compound; symmetry; functional; result
ZnNiPtO4; Imma; r2SCAN+U; "electric field gradient (EFG) Vzz at zinc nuclei -4.22 ×10²¹ V/m²; EFG asymmetry parameter η at the Zn site 0.56; Zn NQCC (absolute value) 12.4 MHz; frequency of the uppermost Zn NQR line 3.54 MHz; electric field gradient (EFG) Vzz at nickel nuclei 5.56 ×10²¹ V/m²; EFG asymmetry parameter η at the Ni site 0.12"
As1 Ge2 S3 Y6; C2/m; r²SCAN; "electric field gradient (EFG) Vzz at germanium nuclei 0.76 ×10²¹ V/m²; EFG asymmetry parameter η at the Ge site 0.14; Ge NQCC (absolute value) 3.58 MHz; frequency of the uppermost Ge NQR line 0.596 MHz; electric field gradient (EFG) Vzz at arsenic nuclei 2.09 ×10²¹ V/m²; EFG asymmetry parameter η at the As site 0.48"
Li1 Mn2 O12 P3; P-1; r2SCAN+U; "electric field gradient (EFG) Vzz at lithium nuclei -0.152 ×10²¹ V/m²; EFG asymmetry parameter η at the Li site 0.54; Li NQCC (absolute value) 0.147 MHz; frequency of the uppermost Li NQR line 0.077 MHz"
As2 Cr1 La1; R-3m; r²SCAN; "electric field gradient (EFG) Vzz at lanthanum nuclei 2.78 ×10²¹ V/m²; EFG asymmetry parameter η at the La site 0.00; La NQCC (absolute value) 13.9 MHz; frequency of the uppermost La NQR line 2.97 MHz; electric field gradient (EFG) Vzz at chromium nuclei 1.18 ×10²¹ V/m²; EFG asymmetry parameter η at the Cr site 0.00"
Y2In9Sn; P4/mmm; r²SCAN; "electric field gradient (EFG) Vzz at tin nuclei 8.33 ×10²¹ V/m²; EFG asymmetry parameter η at the Sn site 0.00"
Ag2 Ba1 Se1 Si1 Te3; Cm; r2SCAN+rVV10; "electric field gradient (EFG) Vzz at silver nuclei 9.54 ×10²¹ V/m²; EFG asymmetry parameter η at the Ag site 0.15; electric field gradient (EFG) Vzz at barium nuclei 1.82 ×10²¹ V/m²; EFG asymmetry parameter η at the Ba site 0.69; Ba NQCC (absolute value) 10.4 MHz; frequency of the uppermost Ba NQR line 5.58 MHz"
SrNi2GeP; I4mm; r²SCAN; "electric field gradient (EFG) Vzz at strontium nuclei -1.64 ×10²¹ V/m²; EFG asymmetry parameter η at the Sr site 0.00; Sr NQCC (absolute value) 12.1 MHz; frequency of the uppermost Sr NQR line 2.02 MHz; electric field gradient (EFG) Vzz at nickel nuclei -1.52 ×10²¹ V/m²; EFG asymmetry parameter η at the Ni site 0.69"
TaNb4B6; Cmmm; r²SCAN; "electric field gradient (EFG) Vzz at tantalum nuclei -13.0 ×10²¹ V/m²; EFG asymmetry parameter η at the Ta site 0.76; Ta NQCC (absolute value) 999 MHz; frequency of the uppermost Ta NQR line 201 MHz"
F4 Pd1 Sr1; Fddd; r²SCAN; "electric field gradient (EFG) Vzz at strontium nuclei -3.09 ×10²¹ V/m²; EFG asymmetry parameter η at the Sr site 0.31; Sr NQCC (absolute value) 22.8 MHz; frequency of the uppermost Sr NQR line 3.76 MHz; electric field gradient (EFG) Vzz at fluorine nuclei 12.7 ×10²¹ V/m²; EFG asymmetry parameter η at the F site 0.11"
Cl2 Cs1 I1; R-3m; r2SCAN+rVV10; "electric field gradient (EFG) Vzz at cesium nuclei 3.34 ×10²¹ V/m²; EFG asymmetry parameter η at the Cs site 0.00; Cs NQCC (absolute value) 0.277 MHz; frequency of the uppermost Cs NQR line 0.059 MHz; electric field gradient (EFG) Vzz at iodine nuclei 176 ×10²¹ V/m²; EFG asymmetry parameter η at the I site 0.00"
As2 S3 Sn6 Te1; C2/m; r2SCAN+rVV10; "electric field gradient (EFG) Vzz at arsenic nuclei -3.52 ×10²¹ V/m²; EFG asymmetry parameter η at the As site 0.60; As NQCC (absolute value) 26.5 MHz; frequency of the uppermost As NQR line 14.0 MHz; electric field gradient (EFG) Vzz at tellurium nuclei 16.3 ×10²¹ V/m²; EFG asymmetry parameter η at the Te site 0.47"
Cu1 Pb1 Tm1; P63mc; r²SCAN; "electric field gradient (EFG) Vzz at copper nuclei -0.36 ×10²¹ V/m²; EFG asymmetry parameter η at the Cu site 0.00; Cu NQCC (absolute value) 1.94 MHz; frequency of the uppermost Cu NQR line 0.969 MHz; electric field gradient (EFG) Vzz at lead nuclei 14.2 ×10²¹ V/m²; EFG asymmetry parameter η at the Pb site 0.00"
Cu1 Ga2 Mg1 Pt4; R-3m; r²SCAN; "electric field gradient (EFG) Vzz at magnesium nuclei 0.07 ×10²¹ V/m²; EFG asymmetry parameter η at the Mg site 0.00; Mg NQCC (absolute value) 0.336 MHz; frequency of the uppermost Mg NQR line 0.101 MHz; electric field gradient (EFG) Vzz at copper nuclei -0.23 ×10²¹ V/m²; EFG asymmetry parameter η at the Cu site 0.00"
Mo1 Sc1 W1; Imma; r²SCAN; "electric field gradient (EFG) Vzz at molybdenum nuclei -5.30 ×10²¹ V/m²; EFG asymmetry parameter η at the Mo site 0.23; Mo NQCC (absolute value) 2.82 MHz; frequency of the uppermost Mo NQR line 0.837 MHz"
BiPtS; P213; r²SCAN; "electric field gradient (EFG) Vzz at bismuth nuclei 77.0 ×10²¹ V/m²; EFG asymmetry parameter η at the Bi site 0.00; Bi NQCC (absolute value) 786 MHz; frequency of the uppermost Bi NQR line 131 MHz; electric field gradient (EFG) Vzz at sulfur nuclei -1.03 ×10²¹ V/m²; EFG asymmetry parameter η at the S site 0.00"
C9H5ClCrO3; P212121; r2SCAN+rVV10; "electric field gradient (EFG) Vzz at chromium nuclei 3.48 ×10²¹ V/m²; EFG asymmetry parameter η at the Cr site 0.03; Cr NQCC (absolute value) 12.6 MHz; frequency of the uppermost Cr NQR line 6.32 MHz; electric field gradient (EFG) Vzz at chlorine nuclei 36.8 ×10²¹ V/m²; EFG asymmetry parameter η at the Cl site 0.12"
Am1 Cs3 F8; I4/mmm; r²SCAN; "electric field gradient (EFG) Vzz at fluorine nuclei 9.32 ×10²¹ V/m²; EFG asymmetry parameter η at the F site 0.03"
Al8 Ir2 Rh1; Immm; r²SCAN; electric field gradient (EFG) Vzz at rhodium nuclei -3.17 ×10²¹ V/m²
Ca1 Ge2 Ni1 Pt1; I-4m2; r²SCAN; "electric field gradient (EFG) Vzz at calcium nuclei -0.87 ×10²¹ V/m²; EFG asymmetry parameter η at the Ca site 0.00; Ca NQCC (absolute value) 0.855 MHz; frequency of the uppermost Ca NQR line 0.183 MHz; electric field gradient (EFG) Vzz at nickel nuclei 0.90 ×10²¹ V/m²; EFG asymmetry parameter η at the Ni site 0.00"
Y4GeSe2S; P2/m; r²SCAN; "electric field gradient (EFG) Vzz at germanium nuclei -0.59 ×10²¹ V/m²; EFG asymmetry parameter η at the Ge site 0.92; Ge NQCC (absolute value) 2.82 MHz; frequency of the uppermost Ge NQR line 0.435 MHz; electric field gradient (EFG) Vzz at sulfur nuclei -1.18 ×10²¹ V/m²; EFG asymmetry parameter η at the S site 0.21"
Al1 Ta4 W3; Pmmm; r²SCAN; "electric field gradient (EFG) Vzz at aluminum nuclei 0.53 ×10²¹ V/m²; EFG asymmetry parameter η at the Al site 0.79; Al NQCC (absolute value) 1.88 MHz; frequency of the uppermost Al NQR line 0.515 MHz"
Cs3InAs2; Ibam; r2SCAN+rVV10; "electric field gradient (EFG) Vzz at indium nuclei -0.99 ×10²¹ V/m²; EFG asymmetry parameter η at the In site 0.69; In NQCC (absolute value) 18.6 MHz; frequency of the uppermost In NQR line 2.97 MHz; electric field gradient (EFG) Vzz at arsenic nuclei -16.4 ×10²¹ V/m²; EFG asymmetry parameter η at the As site 0.14"
Ba1 La2 Te4; Pnma; r2SCAN+rVV10; "electric field gradient (EFG) Vzz at barium nuclei 3.98 ×10²¹ V/m²; EFG asymmetry parameter η at the Ba site 0.70; Ba NQCC (absolute value) 22.7 MHz; frequency of the uppermost Ba NQR line 12.2 MHz"
Ba1 Bi2 Sn2; R-3m; r2SCAN+rVV10; "electric field gradient (EFG) Vzz at bismuth nuclei -22.3 ×10²¹ V/m²; EFG asymmetry parameter η at the Bi site 0.00; Bi NQCC (absolute value) 227 MHz; frequency of the uppermost Bi NQR line 37.9 MHz"
Ca1 Co1 Sn3; I4mm; r²SCAN; "electric field gradient (EFG) Vzz at calcium nuclei 0.50 ×10²¹ V/m²; EFG asymmetry parameter η at the Ca site 0.00; Ca NQCC (absolute value) 0.492 MHz; frequency of the uppermost Ca NQR line 0.105 MHz; electric field gradient (EFG) Vzz at cobalt nuclei -1.09 ×10²¹ V/m²; EFG asymmetry parameter η at the Co site 0.00"
CsPtWO6; Imma; r²SCAN; "electric field gradient (EFG) Vzz at cesium nuclei -0.77 ×10²¹ V/m²; EFG asymmetry parameter η at the Cs site 0.85; Cs NQCC (absolute value) 0.064 MHz; frequency of the uppermost Cs NQR line 0.013 MHz; electric field gradient (EFG) Vzz at tungsten nuclei 16.7 ×10²¹ V/m²; EFG asymmetry parameter η at the W site 0.82"
Cl3 Cs8 F3 O1; R-3m; r2SCAN+rVV10; "electric field gradient (EFG) Vzz at oxygen nuclei 0.198 ×10²¹ V/m²; EFG asymmetry parameter η at the O site 0.00; O NQCC (absolute value) 0.122 MHz; frequency of the uppermost O NQR line 0.037 MHz; electric field gradient (EFG) Vzz at chlorine nuclei -1.13 ×10²¹ V/m²; EFG asymmetry parameter η at the Cl site 0.03"
Ce1 Cl6 In2 Li1; C2/m; r2SCAN+U; "electric field gradient (EFG) Vzz at lithium nuclei -0.03 ×10²¹ V/m²; EFG asymmetry parameter η at the Li site 0.50; Li NQCC (absolute value) 0.029 MHz; frequency of the uppermost Li NQR line 0.015 MHz; electric field gradient (EFG) Vzz at indium nuclei -1.46 ×10²¹ V/m²; EFG asymmetry parameter η at the In site 0.72"
BaZn3Al4; P4/mmm; r²SCAN; "electric field gradient (EFG) Vzz at barium nuclei 6.91 ×10²¹ V/m²; EFG asymmetry parameter η at the Ba site 0.00; Ba NQCC (absolute value) 39.4 MHz; frequency of the uppermost Ba NQR line 19.7 MHz; electric field gradient (EFG) Vzz at aluminum nuclei -1.02 ×10²¹ V/m²; EFG asymmetry parameter η at the Al site 0.04"
Cr2 O8 P2 Zn1; C2/c; r2SCAN+U; "electric field gradient (EFG) Vzz at zinc nuclei -10.8 ×10²¹ V/m²; EFG asymmetry parameter η at the Zn site 0.61; Zn NQCC (absolute value) 31.9 MHz; frequency of the uppermost Zn NQR line 9.00 MHz"
Ag10 In1 Mg6; P-31m; r²SCAN; "electric field gradient (EFG) Vzz at magnesium nuclei 0.65 ×10²¹ V/m²; EFG asymmetry parameter η at the Mg site 0.31; Mg NQCC (absolute value) 3.11 MHz; frequency of the uppermost Mg NQR line 0.918 MHz; electric field gradient (EFG) Vzz at indium nuclei 7.10 ×10²¹ V/m²; EFG asymmetry parameter η at the In site 0.00"
Ba1 In2 Te4 Th1; P2/m; r2SCAN+rVV10; "electric field gradient (EFG) Vzz at barium nuclei -4.07 ×10²¹ V/m²; EFG asymmetry parameter η at the Ba site 0.77; Ba NQCC (absolute value) 23.2 MHz; frequency of the uppermost Ba NQR line 12.7 MHz; electric field gradient (EFG) Vzz at thorium nuclei -15.1 ×10²¹ V/m²; EFG asymmetry parameter η at the Th site 0.53"